v2-sregTM predicts that the (112̄0) surface plane of YCuP (P6̄m2, hexagonal) (d_slab = 9.7 Å) has a calculated band gap Eg of 0.00 eV.
PBEsol predicts that ordered NaBeSb₀.₅As₀.₅ (P3̄m1, trigonal) (superlattice period 2 + 2) has a V/N of 20.6 Å³ per atom.
When unstrained RuAl (B2, Pm-3m) is measured, the density is 7.95 g/cm³. r²SCAN gives B2 RuAl (Pm3̄m, cubic) (-1.5% (110) biaxial strain) a ρ of 8.178 g/cc, an average nearest-neighbour interatomic distance of 2.544 Å, a shortest Ru–X distance (X in the first shell) of 2.544 Å, a largest Ru–ligand distance in the first coordination shell of 2.588 Å and an out-of-plane strain normal to (110) of 1.087 %.
r²SCAN predicts that a titanium-for-zirconium substitution (site 3 of 5) in Zr₁₂PdIn₃ (P4/mmm, tetragonal) (8.33% Ti substitution) has a lattice parameter along the a axis of 4.411 Å, a unit cell dimension c of 17.66 Å, a mean dopant-site bond length (CN = 12) of 3.098 Å and a volumetric strain based on volume per atom of -1.614 %.
r²SCAN predicts that BaAg₄Zn₄ (I4/m, tetragonal) has a ΔHf of -0.12 eV per atom.
r²SCAN gives CaAgZn₂Ga₂ (P3̄m1, trigonal) an imaginary part of the interband dielectric function at 3 eV of 14 and an imaginary part of the interband dielectric function at 5 eV of 4.9.
r²SCAN gives CaHfWO₆ (P3̄1c, trigonal) (for T = 600 K) a median mean free path of heat-carrying phonons of 12 nm, a thermal-conductivity-weighted median phonon group velocity of 2.4 km s⁻¹ and a median lifetime of heat-carrying phonons of 4.0 ps.
r²SCAN+rVV10 gives Pm-3m Sr3BiN(110) on P-3m1 Ho2O2Se(01-11) an ideal work of separation of 0.422 J/m², a shortest nearest-neighbour distance across the interface of 2.56 Å and an interfacial dipole of -0.661 eV.
r²SCAN+U predicts that K₂NpF₈ (I4/mmm, tetragonal) has a spontaneous magnetization of 0.055 T.
r²SCAN+rVV10 gives ZrV₂S₅Se (Cm, monoclinic) a ΔHf of -1.26 eV per atom.
MS-B86bl predicts that GaB5P6 (P3m1) (-3% biaxial strain in the (10-10) plane) has an electronic density of states near the Fermi level (within about 0.4 eV) of 0.067 states/eV per atom.
r²SCAN+U gives NbMoO₄ (Cmmm, orthorhombic) a modulus of elasticity in shear of 83.6 GPa, an elastic modulus of 223 GPa, a Poisson coefficient of 0.33, a ρ of 5.85 g/cc, a bulk modulus B of 218 GPa and a universal anisotropy index A^U of 4.0.
r²SCAN predicts that Hf2Al (I4/mcm) has a N(EF) of 0.87 per eV per atom.
PBEsol predicts that Al3BNP3 (Cm) has a ΔHf of -0.41 eV per atom.
r²SCAN gives the (110) surface plane of Ru₂HfSi (Fm3̄m, cubic) (top layer Ru₂HfSi, then Ru₂HfSi, from the bulk band edges) an E_vac − E_VBM of 3.78 eV.
HSE06 with spin–orbit coupling gives holes in the valence band of Cs₂NaAl₃F₁₂ (R3̄m, rhombohedral) (remark: The holes are so heavy that they may hop rather than move in bands, which the calculation assumes) a thermopower at 600 K for a doping level of 1e+18 cm⁻³ of 880 uV/K, a thermopower at 600 K for a doping level of 1e+19 cm⁻³ of 682 uV/K, a thermopower at 600 K for a doping level of 1e+20 cm⁻³ of 484 uV/K and a thermopower at 600 K for a doping level of 1e+21 cm⁻³ of 285 uV/K.
PBEsol predicts that Na3TaS2Se2 (Fmm2) has a static dielectric constant of 11.8.
r²SCAN predicts that Nb₄MoRu (P4/mmm, tetragonal) has a width of the hyperbolic region of 0.00 eV and an average interband ε₂ between 800 and 2500 nm of 51.
DD-RSH-CAM with spin-orbit coupling gives Sr₈Ca₁₈HgO₂₇ (R3̄m, rhombohedral) a calculated band gap Eg of 5.15 eV.
r²SCAN+rVV10 shifted to the HSE06 gap predicts that C₁₂H₁₁BrN₂O₂S (P1̄, triclinic) has a n (λ = 589 nm, E at 49° to b) of 1.59, an index of refraction at 32° to the a-axis for a wavelength of 589 nm of 2.05 and a refractive index at 589 nm at 41° to the c axis of 2.60.
LDA predicts that PdAl₃Bi₃ (I4mm, tetragonal) (remark: doubtful) has an electronic density of states near the Fermi level (within about 0.2 eV) of 0.525 states/eV per atom.
r²SCAN predicts that Ti2AgAu (Pmma) has a volume-normalised absorption cross-section of a small spherical particle in water over 400–700 nm of 15 μm²/μm³ and a volume-normalised absorption cross-section of a small spherical particle in water over 700–1350 nm of 3.6 μm²/μm³.
r²SCAN predicts that CaCl3F12 (R3c) has a net magnetic moment μ of 0.06 Bohr magnetons per atom.
r²SCAN+rVV10 gives Ba₂MgBiAs (Cmc2₁, orthorhombic) a one-dimensional rms displacement of Ba atoms at 0 K of 0.042 Å, a one-dimensional rms displacement of Mg atoms at 0 K of 0.062 Å, a one-dimensional rms displacement of Bi atoms at 0 K of 0.036 Å and a one-dimensional rms displacement of As atoms at 0 K of 0.046 Å.